Computed values

| Compound | Space group | Functional | Remark | Magnetic moment [μB per formula unit] |
|---|---|---|---|---|
| cubic Fe₂Ni | Fd3̄m | DFT (PBEsol) | another spin order may be lower | 4.74 |
| hexagonal SnGe₂ | P6₃/mmc | r2SCAN meta-GGA | - | 0.00 |
| CoCu3Al3 | R3m | DFT (PBEsol) | another spin order may be lower | 0.68 |
| tetragonal NaAlS₂ | I4/mcm | r2SCAN+rVV10 | - | 0.00 |
| rhombohedral Hg₃TeI₄ | R3m | DFT (PBE) | - | 0.00 |
| tetragonal UNCl | P4/nmm | r2SCAN meta-GGA | - | 0.00 |
| BaHS(OH) | Pnma | r2SCAN+rVV10 | - | 0.00 |
| rhombohedral HgNb₂S₄ | R3̄m | r2SCAN+rVV10 | the magnetic order is undecided | 0.00 |
| double perovskite Sr₂MnTeO₆ | P2₁/c | HSE06 hybrid DFT | - | 0.00 |
| orthorhombic Co₅Ni₃Mn₂ | Amm2 | DFT (PBEsol) | another spin order may be lower | 7.26 |
| Be(NH2)2 | I-42d | r2SCAN meta-GGA | - | 0.00 |
| monoclinic GeCl₂F₂ | P2₁/c | r2SCAN+D4 | - | 0.00 |
| NbMoTe2I2 | Imm2 | r2SCAN+rVV10 | - | 0.00 |
| Cd4ZnFe2O7 | C2/m | r2SCAN+U | - | 0.00 |
| Lu2NiO4 | P21 | r2SCAN+U | - | 0.00 |
| tetragonal Fe₂CoAlC | P4/mmm | HSE06 hybrid DFT | other calculations of this phase find no net moment | 6.27 |